| crystal | space group | method | result | observed |
|---|---|---|---|---|
| Sc4RhZn3 intermetallic | No. 47 | r²SCAN | shear modulus μ 47.1 GPa; Young modulus 121 GPa; Poisson's ratio (μ) 0.28; density 5.53 g cm⁻³; bulk modulus 93.6 GPa; universal anisotropy factor A_U 1.3 | - |
| C2H6MnO6 | No. 14 | r2SCAN+U+rVV10 | shear modulus μ 11.0 GPa; Young modulus 28.8 GPa; Poisson's ratio (μ) 0.31; density 2.07 g cm⁻³; bulk modulus 23.7 GPa; universal anisotropy factor A_U 0.75 | - |
| Tl2Te5O13 | No. 2 | r2SCAN+rVV10 | shear modulus μ 25 GPa; Young modulus 64 GPa | - |
| Ca4Ni2Zn3 intermetallic | No. 12 | r²SCAN | shear modulus μ 21.4 GPa; Young modulus 54.7 GPa; Poisson's ratio (μ) 0.28; density 3.89 g cm⁻³; bulk modulus 40.0 GPa; universal anisotropy factor A_U 1.1 | - |
| CaCoZn intermetallic | No. 8 | r²SCAN | shear modulus μ 31.7 GPa; Young modulus 81.1 GPa; Poisson's ratio (μ) 0.28; density 4.84 g cm⁻³; bulk modulus 59.1 GPa; universal anisotropy factor A_U 1.0 | - |
| Ba3CaGe2O8 | No. 164 | r²SCAN | shear modulus μ 46.8 GPa; Young modulus 118 GPa; Poisson's ratio (μ) 0.26; density 5.34 g cm⁻³; bulk modulus 82.8 GPa; universal anisotropy factor A_U 0.43 | - |
| RbAlAs2O7 | No. 2 | r²SCAN | shear modulus μ 44.9 GPa; Young modulus 108 GPa; Poisson's ratio (μ) 0.20; density 4.06 g cm⁻³; bulk modulus 55.4 GPa; universal anisotropy factor A_U 0.71 | density 3.9 g/cm³ (triclinic, directly measured, uncertainty 0.3) |
| Zr2TiN3 (zirconium titanium nitride) | No. 71 | r²SCAN | shear modulus μ 162 GPa; Young modulus 405 GPa | - |
| cobaltous sulfate (CoSO4) | No. 152 | r2SCAN+U | shear modulus μ 14.7 GPa; Young modulus 37.7 GPa; Poisson's ratio (μ) 0.28; density 3.25 g cm⁻³; bulk modulus 27.4 GPa; universal anisotropy factor A_U 0.52 | CoSO4 (phase not stated): density 3.71 g/cm³ (298 K) |
| MgZr2Cu2 intermetallic | No. 127 | r²SCAN | shear modulus μ 34.1 GPa; Young modulus 92.3 GPa; Poisson's ratio (μ) 0.35; density 6.14 g cm⁻³; bulk modulus 106 GPa; universal anisotropy factor A_U 1.9 | - |
| cadmium germanium diphosphide chalcopyrite | - | r²SCAN | shear modulus μ 39 GPa; Young modulus 99 GPa | - |
| HoCu4Al8 intermetallic | No. 139 | r²SCAN | shear modulus μ 74 GPa; Young modulus 183 GPa | - |
| Y8CS3 | No. 166 | r2SCAN+rVV10 | shear modulus μ 31.9 GPa; Young modulus 81.9 GPa; Poisson's ratio (μ) 0.28; density 4.50 g cm⁻³; bulk modulus 63.3 GPa; universal anisotropy factor A_U 1.1 | - |
| Sr3In3Al | C2/m | r2SCAN+rVV10 | shear modulus μ 18 GPa; Young modulus 46 GPa | - |
| MoCr4Ga intermetallic | No. 216 | r²SCAN | shear modulus μ 103 GPa; Young modulus 270 GPa; Poisson's ratio (μ) 0.31; density 8.19 g cm⁻³; bulk modulus 240 GPa; universal anisotropy factor A_U 0.06 | - |
| C4H3CuI2N2 | No. 14 | r2SCAN+rVV10 | shear modulus μ 7.2 GPa; Young modulus 19.3 GPa; Poisson's ratio (μ) 0.35; density 3.53 g cm⁻³; bulk modulus 16.5 GPa; universal anisotropy factor A_U 8.6 | - |